Calculations on SnFeSbO6 in P42nm, No. 102 with r2SCAN+U yield a cell volume (Z = 2) of 205.7 Å³.
With r2SCAN, we obtain for ZrY2PbO6 in R3, No. 146 a cell volume (hexagonal axes) of 438.3 Å³ and a number of atoms in the cell of 30.
With PBEsol, we obtain for C15 Rh2Lu a cell volume of 400.8 Å³ and a number of atoms in the cell of 24.
Calculations on Zn2CaP2 in P-3m1, No. 164 with optB86b-vdW yield a cell volume of 94.40 Å³ and a number of formula units Z of 1.
With SevenNet-0 (machine-learned potential), we obtain for SnOHCl in Pmm2, No. 25 a cell volume of 67.81 Å³ and a number of atoms in the cell of 4.
With LDA, we obtain for szomolnokite (FeSO4·H2O) in C2/c, No. 15 a cell volume of 339.8 Å³ and a number of formula units Z of 4.
Calculations on ZnTiTaSi in Fmmm, No. 69 with MACE-MPA-0 (machine-learned potential) yield a cell volume (32 atoms) of 485.7 Å³.
Calculations on Rb2Te3 in Pnma, No. 62 with r2SCAN+rVV10 yield a cell volume of 799.4 Å³ and a number of atoms in the cell of 20.